compound, space group, system, method, binding energy of one added H atom [eV], volume that one added H atom takes up [Å³], change of the cell's net moment with one H atom added [μB]
Pt2Sb3Te, "Pc, monoclinic", hydrogen interstitial defect, r2SCAN+rVV10, -0.91, 1.6, 0.00
Sr3MgZrO6, "R-3c, rhombohedral", hydrogen interstitial defect, r2SCAN meta-GGA, -2.28, 5.0, 1